DFT results

Ag2Mg3Pt in P-3m1, No. 164
functional: DFT-r2SCAN
remark: metallic, and in good metals electrons carry most of the heat
K/G: 2.56
longitudinal wave velocity: 4.13 km s⁻¹
S-wave velocity VS: 2.09 km s⁻¹
average elastic wave velocity vm: 2.35 km s⁻¹
Debye temperature θD: 272 K
minimum lattice thermal conductivity κ_min: 0.70 W/(m·K)

Sc2WRh5B2 in P4/mbm
functional: DFT-r2SCAN
ε2 at 0.5 eV excluding the intraband (Drude) term: 47
ε2 at 0.75 eV excluding the intraband (Drude) term: 29
ε2 at 1 eV excluding the intraband (Drude) term: 22
ε2 at 1.25 eV excluding the intraband (Drude) term: 21
ε2 at 1.5 eV excluding the intraband (Drude) term: 18
ε2 at 2 eV excluding the intraband (Drude) term: 16